| Compound | Space group | Case | Functional | Lattice thermal conductivity within one 100 nm grain (a) [W/(m K)] | Lattice thermal conductivity within one 100 nm grain (b) [W/(m K)] | Lattice thermal conductivity within one 100 nm grain (c) [W/(m K)] |
|---|---|---|---|---|---|---|
| trigonal Nd2TeS2 | P-3m1 | at 600 K | r2SCAN+rVV10 | 1.4 | 1.4 | 1.7 |